First-principles data

Within r²SCAN+rVV10, ZrGe<sub>2</sub>O<sub>6</sub> (#162) is found to have a cell volume V (Z = 1) of 93.78 Å³. TaPt3 (Fm-3m) was studied in PBEsol+SOC, where its unit-cell volume equals 250.7 Å³, its number of atoms in the cell equals 16 and its volume per atom equals 15.67 Å³.